DFT results

Compound & Symmetry & Case & Theory & Result \\
\hline
Co₄Pt₂₀SiP₃ & P4/mmm & - & DFT-r2SCAN & shear modulus 85 GPa; Young's modulus 227 GPa \\
YTi2Rh3 & P4/mmm & - & DFT-r2SCAN & resistivity times mean free path along worst axis 50.5 ×10⁻¹⁶ Ω m² \\
SbAsTe₃ & Pnma & at 300 kelvin & r2SCAN+rVV10 & frequency below which heat is carried (50%) 25 cm-1; frequency below which heat is carried (90%) 98 cm-1 \\
Ca-La-Au compound CaLaAu₂ & Amm2 & - & DFT-r2SCAN & reflectance (450 nm) 37 %; reflectance (550 nm) 52 %; reflectance (633 nm) 63 %; reflectance (650 nm) 64 % \\
V5Pt & C2/m & - & DFT-r2SCAN & mean Bader basin volume (V) 11.9 Å³; mean Bader basin volume (Pt) 21.0 Å³ \\
RhAsTe & P2₁3 & in the RhAsSe lattice & DFT-r2SCAN & calculated band gap 0.70 eV \\
Ba₃BiO₆ (barium bismuth oxide) & P2₁/c & - & DFT-r2SCAN & net spin moment (with spin-orbit coupling) 0.99 μB per formula unit \\
Ba-Pt-Al compound BaPt₆Al₁₂ & R3̄m & - & DFT-r2SCAN & states at the Fermi level per eV per atom of its element (Ba 5d) 0.24; states at the Fermi level per eV per atom of its element (Pt 5d) 0.089; states at the Fermi level per eV per atom of its element (Al 3p) 0.15 \\
Sc₄PS₃ & Pm3̄m & - & DFT-r2SCAN & field gradient Vzz (P) 0.00 ×10²¹ V/m²; field gradient Vzz (S) 0.44 ×10²¹ V/m²; field gradient's asymmetry (S) 0.00; quadrupole coupling size (S) 0.747 MHz; highest NQR line (S) 0.373 MHz \\
HfSe₀.₇₅S₂.₂₅ & P2₁/m & random mixed crystal & r2SCAN+rVV10 & mean nearest neighbour distances (Hf–Se) 2.73 Å; mean nearest neighbour distances (Hf–S) 2.66 Å; mean nearest neighbour distances (Se–Se) 2.35 Å; mean nearest neighbour distances (Se–S) 2.22 Å; mean nearest neighbour distances (S–S) 2.08 Å \\
Cs3Au3P2 & R-3m & - & full matrix elements in PBEsol, on HSE06's bands & hole mobility from full matrix elements 8 cm²/(V s) \\
Sc₂SnN (scandium tin nitride) & P6₃/mmc & - & r2SCAN+rVV10 & energy of formation -1.47 eV per atom \\